First-principles data

Formula, Space group, System, Functional, E_g (RPBE) [eV]
Sc3SeS2, "Immm, #71", compare: mixture, RPBE, 0.00